{"compound": "MnCr2CGe", "space_group": "I4/mcm, tetragonal", "method": "DFT (PBE)", "remark": "another spin order may be lower", "magnetic moment [μB per formula unit]": 3.35}
{"compound": "PbCu2TeSe2", "space_group": "Imm2", "method": "DFT (r2SCAN)", "magnetic moment [μB per formula unit]": 0.00}
{"compound": "NiMn3Mo2N6", "space_group": "R3m, rhombohedral", "method": "DFT (r2SCAN)", "magnetic moment [μB per formula unit]": 0.00}
{"compound": "Mn2VS4", "space_group": "Cmmm, orthorhombic", "method": "r²SCAN+rVV10", "magnetic moment [μB per formula unit]": 0.00}
{"compound": "CdInAlSe4", "space_group": "I-4, tetragonal", "method": "r²SCANh", "magnetic moment [μB per formula unit]": 0.00}
{"compound": "Hf2TiSi2", "space_group": "P4/mbm, tetragonal", "method": "DFT (PBEsol)", "magnetic moment [μB per formula unit]": 0.00}
{"compound": "MgHfN2", "space_group": "R-3m", "method": "DFT (PBEsol)", "magnetic moment [μB per formula unit]": 0.00}
{"compound": "CsZn4Sb3", "space_group": "P4/mmm, tetragonal", "method": "DFT (r2SCAN)", "magnetic moment [μB per formula unit]": 0.00}
{"compound": "Mg2Ag6In", "space_group": "I4/mmm, tetragonal", "method": "DFT (r2SCAN)", "magnetic moment [μB per formula unit]": 0.00}
{"compound": "HfMn2Al5", "space_group": "I4/mmm, tetragonal", "method": "DFT (LDA)", "magnetic moment [μB per formula unit]": 0.00}
{"compound": "Cd2MnI2Cl4", "space_group": "C2/m, monoclinic", "method": "r²SCAN+SOC", "remark": "another spin order may be lower", "magnetic moment [μB per formula unit]": 5.00}
{"compound": "Bi3InS6", "space_group": "P21/m", "method": "DFT (r2SCAN)", "magnetic moment [μB per formula unit]": 0.00}